DFT results

IrCo (I4$_{1}$/amd) was studied in PBEsol+DMFT, where its Sommerfeld parameter γ equals 10.574 mJ/(mol K²). SrNiAuZn (R3m) was studied in PBEsol+DMFT, where its Sommerfeld parameter γ equals 4.828 mJ/(mol K²). VP (P-6m2) was studied in PBEsol+DMFT, where its Sommerfeld parameter γ equals 1.600 mJ/(mol K²). Within PBEsol+DMFT, Ni$_{5}$SiSe$_{2}$ (I4/mmm) is found to have a Sommerfeld parameter γ of 11.648 mJ/(mol K²).